Calculated properties

1. TaPtSe4 in P2/m: PBE+D3(BJ) cell volume (6 atoms) 130.4 Å³